Calculated properties

## tetragonal FeNi$_{4}$Rh$_{4}$ (#139)
r²SCAN results
field gradient Vzz (Rh): -1.65 ×10²¹ V/m²
field gradient's asymmetry (Rh): 0.62

## orthorhombic SrPdBi$_{2}$ (#63)
r²SCAN+rVV10 results
field gradient Vzz (Sr): -0.72 ×10²¹ V/m²
field gradient's asymmetry (Sr): 0.11
quadrupole coupling size (Sr): 5.32 MHz
highest NQR line (Sr): 0.885 MHz
field gradient Vzz (Pd): -2.36 ×10²¹ V/m²
field gradient's asymmetry (Pd): 0.86

## trigonal Nb$_{3}$SeI$_{6}$Br (#156)
r²SCAN+rVV10 results
field gradient Vzz (Nb): -7.68 ×10²¹ V/m²
field gradient's asymmetry (Nb): 0.00
quadrupole coupling size (Nb): 59.4 MHz
highest NQR line (Nb): 9.90 MHz
field gradient Vzz (Se): -3.02 ×10²¹ V/m²
field gradient's asymmetry (Se): 0.00

## Mn2FeAl (Pmm2)
r²SCAN results
field gradient Vzz (Fe): -0.88 ×10²¹ V/m²
field gradient's asymmetry (Fe): 0.77
field gradient Vzz (Al): 0.55 ×10²¹ V/m²
field gradient's asymmetry (Al): 0.56
quadrupole coupling size (Al): 1.96 MHz
highest NQR line (Al): 0.559 MHz

## monoclinic K$_{2}$Np$_{2}$PuSe$_{6}$ (#12)
r²SCAN+rVV10 results
field gradient Vzz (K): -1.17 ×10²¹ V/m²
field gradient's asymmetry (K): 0.01
quadrupole coupling size (K): 1.71 MHz
highest NQR line (K): 0.855 MHz

## orthorhombic Ag$_{2}$MgGeS$_{4}$ (#31)
r²SCAN results
field gradient Vzz (Ge): 0.99 ×10²¹ V/m²
field gradient's asymmetry (Ge): 0.35
quadrupole coupling size (Ge): 4.70 MHz
highest NQR line (Ge): 0.775 MHz

## orthorhombic Fr$_{2}$Ag$_{2}$HfSe$_{4}$ (#21)
r²SCAN+rVV10 results
field gradient Vzz (Fr): -10.1 ×10²¹ V/m²
field gradient's asymmetry (Fr): 0.45
field gradient Vzz (Hf): -1.39 ×10²¹ V/m²
field gradient's asymmetry (Hf): 0.45
quadrupole coupling size (Hf): 114 MHz
highest NQR line (Hf): 23.8 MHz

## rhombohedral ordered Ta$_{0.75}$Nb$_{0.25}$Fe$_{2}$ (#160)
r²SCAN results
field gradient Vzz (Nb): -0.01 ×10²¹ V/m²

## orthorhombic Y$_{3}$SnS$_{2}$ (#71)
r²SCAN results
field gradient Vzz (Sn): 1.60 ×10²¹ V/m²
field gradient's asymmetry (Sn): 0.95
field gradient Vzz (S): -0.99 ×10²¹ V/m²
field gradient's asymmetry (S): 0.15
quadrupole coupling size (S): 1.66 MHz
highest NQR line (S): 0.832 MHz

## monoclinic NaNi(SO$_{4}$)F·2H$_{2}$O (#11)
r²SCAN+U results
field gradient Vzz (Na): -1.10 ×10²¹ V/m²
field gradient's asymmetry (Na): 0.30
quadrupole coupling size (Na): 2.77 MHz
highest NQR line (Na): 1.41 MHz
field gradient Vzz (Ni): 1.75 ×10²¹ V/m²
field gradient's asymmetry (Ni): 0.40

## monoclinic SbNSe (#14)
r²SCAN+rVV10 results
field gradient Vzz (Sb): -27.2 ×10²¹ V/m²
field gradient's asymmetry (Sb): 0.63
quadrupole coupling size (Sb): 357 MHz
highest NQR line (Sb): 101 MHz
field gradient Vzz (N): -11.4 ×10²¹ V/m²
field gradient's asymmetry (N): 0.01

## Fe5Pt6Ga (Immm)
r²SCAN results
field gradient Vzz (Ga): 1.90 ×10²¹ V/m²
field gradient's asymmetry (Ga): 0.57
quadrupole coupling size (Ga): 7.87 MHz
highest NQR line (Ga): 4.14 MHz

## monoclinic Li$_{2}$CrCl$_{4}$ (#12)
r²SCAN+U results
field gradient Vzz (Li): 0.052 ×10²¹ V/m²
field gradient's asymmetry (Li): 0.67
quadrupole coupling size (Li): 0.051 MHz
highest NQR line (Li): 0.027 MHz
field gradient Vzz (Cr): -6.25 ×10²¹ V/m²
field gradient's asymmetry (Cr): 0.13

## tetragonal ordered Hf$_{0.5}$Ti$_{0.5}$Pd$_{7}$ (#123)
r²SCAN results
field gradient Vzz (Hf): -2.92 ×10²¹ V/m²
field gradient's asymmetry (Hf): 0.00
quadrupole coupling size (Hf): 238 MHz
highest NQR line (Hf): 51.0 MHz
field gradient Vzz (Ti): -1.39 ×10²¹ V/m²
field gradient's asymmetry (Ti): 0.00

## orthorhombic BaZn(CN$_{2}$)$_{2}$ (#61)
r²SCAN results
field gradient Vzz (Ba): -7.31 ×10²¹ V/m²
field gradient's asymmetry (Ba): 0.41
quadrupole coupling size (Ba): 41.7 MHz
highest NQR line (Ba): 21.4 MHz
field gradient Vzz (Zn): -0.97 ×10²¹ V/m²
field gradient's asymmetry (Zn): 0.96

## CH5B9Br5Cs (P4/nmm)
r²SCAN+rVV10 results
field gradient Vzz (Cs): -0.54 ×10²¹ V/m²
field gradient's asymmetry (Cs): 0.00
quadrupole coupling size (Cs): 0.045 MHz
highest NQR line (Cs): 0.010 MHz
field gradient Vzz (C): -0.29 ×10²¹ V/m²
field gradient's asymmetry (C): 0.00

## monoclinic Co$_{4}$GeAs$_{3}$ (#6)
r²SCAN results
field gradient Vzz (Ge): 8.62 ×10²¹ V/m²
field gradient's asymmetry (Ge): 0.81
quadrupole coupling size (Ge): 40.8 MHz
highest NQR line (Ge): 6.43 MHz

## trigonal Ba$_{2}$Cd$_{2}$O$_{2}$TeS (#156)
r²SCAN+rVV10 results
field gradient Vzz (Te): -0.90 ×10²¹ V/m²
field gradient's asymmetry (Te): 0.00
field gradient Vzz (S): -7.37 ×10²¹ V/m²
field gradient's asymmetry (S): 0.00
quadrupole coupling size (S): 12.4 MHz
highest NQR line (S): 6.19 MHz

## orthorhombic K$_{4}$ZnBi$_{2}$ (#20)
r²SCAN+rVV10 results
field gradient Vzz (Zn): -13.7 ×10²¹ V/m²
field gradient's asymmetry (Zn): 0.00
quadrupole coupling size (Zn): 40.4 MHz
highest NQR line (Zn): 12.1 MHz
field gradient Vzz (Bi): 26.4 ×10²¹ V/m²
field gradient's asymmetry (Bi): 0.27

## tetragonal MnPd$_{2}$Ag (#139)
r²SCAN results
field gradient Vzz (Mn): -1.40 ×10²¹ V/m²
field gradient's asymmetry (Mn): 0.00
quadrupole coupling size (Mn): 11.1 MHz
highest NQR line (Mn): 3.34 MHz
field gradient Vzz (Pd): 4.94 ×10²¹ V/m²
field gradient's asymmetry (Pd): 0.00

## tetragonal Fr$_{2}$CrF$_{5}$ (#123)
r²SCAN+U results
field gradient Vzz (Fr): 21.6 ×10²¹ V/m²
field gradient's asymmetry (Fr): 0.91
field gradient Vzz (Cr): 7.14 ×10²¹ V/m²
field gradient's asymmetry (Cr): 0.00
quadrupole coupling size (Cr): 25.9 MHz
highest NQR line (Cr): 13.0 MHz

## rhombohedral Sc$_{2}$MoAl$_{3}$ (#166)
r²SCAN results
field gradient Vzz (Sc): 2.77 ×10²¹ V/m²
field gradient's asymmetry (Sc): 0.00
quadrupole coupling size (Sc): 14.7 MHz
highest NQR line (Sc): 3.16 MHz
field gradient Vzz (Mo): 1.81 ×10²¹ V/m²
field gradient's asymmetry (Mo): 0.01

## rhombohedral BaAu$_{5}$In (#166)
r²SCAN results
field gradient Vzz (In): -13.0 ×10²¹ V/m²
field gradient's asymmetry (In): 0.00
quadrupole coupling size (In): 243 MHz
highest NQR line (In): 40.5 MHz

## BaPdThSe3 (Cmcm)
r²SCAN+rVV10 results
field gradient Vzz (Ba): 2.25 ×10²¹ V/m²
field gradient's asymmetry (Ba): 0.56
quadrupole coupling size (Ba): 12.8 MHz
highest NQR line (Ba): 6.74 MHz
field gradient Vzz (Th): 12.7 ×10²¹ V/m²
field gradient's asymmetry (Th): 0.38

## cubic Sc$_{2}$Ru$_{3}$Sn$_{5}$ (#217)
r²SCAN results
field gradient Vzz (Sc): 1.70 ×10²¹ V/m²
field gradient's asymmetry (Sc): 0.00
quadrupole coupling size (Sc): 9.07 MHz
highest NQR line (Sc): 1.94 MHz
field gradient Vzz (Ru): 8.16 ×10²¹ V/m²
field gradient's asymmetry (Ru): 0.02

## orthorhombic YReB$_{4}$ (#55)
r²SCAN results
field gradient Vzz (Y): -3.39 ×10²¹ V/m²
field gradient's asymmetry (Y): 0.92
field gradient Vzz (Re): 9.45 ×10²¹ V/m²
field gradient's asymmetry (Re): 0.47
quadrupole coupling size (Re): 443 MHz
highest NQR line (Re): 128 MHz

## triclinic C$_{11}$H$_{9}$CuN$_{2}$O$_{6}$P (#2)
r²SCAN+rVV10 results
field gradient Vzz (Cu): -8.57 ×10²¹ V/m²
field gradient's asymmetry (Cu): 0.19
quadrupole coupling size (Cu): 45.6 MHz
highest NQR line (Cu): 22.9 MHz
field gradient Vzz (P): -3.00 ×10²¹ V/m²
field gradient's asymmetry (P): 0.63

## tetragonal AlRhO$_{4}$ (#109)
r²SCAN results
field gradient Vzz (Al): 0.72 ×10²¹ V/m²
field gradient's asymmetry (Al): 0.04
quadrupole coupling size (Al): 2.56 MHz
highest NQR line (Al): 0.769 MHz
field gradient Vzz (Rh): 15.1 ×10²¹ V/m²
field gradient's asymmetry (Rh): 0.28

## monoclinic Na$_{3}$GaRh$_{2}$O$_{6}$ (#12)
r²SCAN results
field gradient Vzz (Ga): 3.56 ×10²¹ V/m²
field gradient's asymmetry (Ga): 0.01
quadrupole coupling size (Ga): 14.7 MHz
highest NQR line (Ga): 7.36 MHz
field gradient Vzz (Rh): -1.14 ×10²¹ V/m²
field gradient's asymmetry (Rh): 0.01

## tetragonal YNi$_{2}$B$_{2}$C (#139)
r²SCAN results
field gradient Vzz (B): -1.25 ×10²¹ V/m²
field gradient's asymmetry (B): 0.00
quadrupole coupling size (B): 1.23 MHz
highest NQR line (B): 0.614 MHz
field gradient Vzz (C): -1.71 ×10²¹ V/m²
field gradient's asymmetry (C): 0.00

## tetragonal Mg$_{6}$AlSn (#123)
r²SCAN results
field gradient Vzz (Al): -0.41 ×10²¹ V/m²
field gradient's asymmetry (Al): 0.00
quadrupole coupling size (Al): 1.47 MHz
highest NQR line (Al): 0.440 MHz
field gradient Vzz (Sn): 3.13 ×10²¹ V/m²
field gradient's asymmetry (Sn): 0.00

## rhombohedral Ca$_{2}$Pd$_{17}$ (#166)
r²SCAN results
field gradient Vzz (Ca): 1.00 ×10²¹ V/m²
field gradient's asymmetry (Ca): 0.00
quadrupole coupling size (Ca): 0.984 MHz
highest NQR line (Ca): 0.211 MHz